DFT results

| compound | symmetry | functional | average partial charge on radium by Bader partitioning [e] | average partial charge on lead by Bader partitioning [e] | average partial charge on oxygen by Bader partitioning [e] | average partial charge on tellurium by Bader partitioning [e] |
|---|---|---|---|---|---|---|
| RaPb2O2Te | P21/m, no. 11 | r2SCAN+rVV10 | 1.56 | 1.01 | -1.29 | -1.00 |